DFT results

Within DFT (r2SCAN), intermetallic Co5Ni (P-62m) is found to have an interband ε2 (0.5 eV) of 41, an interband ε2 (0.75 eV) of 26, an interband ε2 (1 eV) of 25, an interband ε2 (1.25 eV) of 34, an interband ε2 (1.5 eV) of 42 and an interband ε2 (2 eV) of 36.
Within r²SCAN+rVV10, TlAgI3 (P21/m) is found to have an interband ε2 (0.5 eV) of 20, an interband ε2 (0.75 eV) of 17, an interband ε2 (1 eV) of 9.3, an interband ε2 (1.25 eV) of 4.4, an interband ε2 (1.5 eV) of 2.7 and an interband ε2 (2 eV) of 1.0.
intermetallic Zr3AgZn2 (P4/mmm) was studied in DFT (r2SCAN), where its interband ε2 (0.5 eV) equals 52, its interband ε2 (0.75 eV) equals 39, its interband ε2 (1 eV) equals 38, its interband ε2 (1.25 eV) equals 30, its interband ε2 (1.5 eV) equals 22 and its interband ε2 (2 eV) equals 22.
Within DFT (r2SCAN), intermetallic V12Rh3Ga (Pmmm) is found to have an interband ε2 (3 eV) of 18 and an interband ε2 (5 eV) of 9.9.
Sc4GeN3 (P63/mmc) was studied in DFT (r2SCAN), where its interband ε2 (3 eV) equals 6.4 and its interband ε2 (5 eV) equals 6.2.
Within DFT (r2SCAN), Ag5Se2S (Imm2) is found to have an interband ε2 (0.5 eV) of 11, an interband ε2 (0.75 eV) of 15, an interband ε2 (1 eV) of 3.8, an interband ε2 (1.25 eV) of 1.8, an interband ε2 (1.5 eV) of 1.6 and an interband ε2 (2 eV) of 3.3.
Within DFT (r2SCAN), intermetallic Au4Al (Cmmm) is found to have an interband ε2 (0.5 eV) of 78, an interband ε2 (0.75 eV) of 56, an interband ε2 (1 eV) of 48, an interband ε2 (1.25 eV) of 30, an interband ε2 (1.5 eV) of 17 and an interband ε2 (2 eV) of 11.
Within DFT (r2SCAN), MoNiRh2 (Pmmn) is found to have an interband ε2 (3 eV) of 33 and an interband ε2 (5 eV) of 8.9.
Within DFT (r2SCAN), intermetallic Pd3CuAl (Cmcm) is found to have an interband ε2 (0.5 eV) of 61, an interband ε2 (0.75 eV) of 45, an interband ε2 (1 eV) of 32, an interband ε2 (1.25 eV) of 25, an interband ε2 (1.5 eV) of 18 and an interband ε2 (2 eV) of 14.
Within DFT (r2SCAN), intermetallic LaPd6Al12 (R-3m) is found to have an interband ε2 (3 eV) of 17 and an interband ε2 (5 eV) of 6.3.
the barium iridium arsenide Ba2Ir3As4 (Fmmm) was studied in DFT (r2SCAN), where its interband ε2 (3 eV) equals 18 and its interband ε2 (5 eV) equals 8.9.
intermetallic TaZn2Al (P4/mmm) was studied in DFT (r2SCAN), where its interband ε2 (3 eV) equals 15 and its interband ε2 (5 eV) equals 13.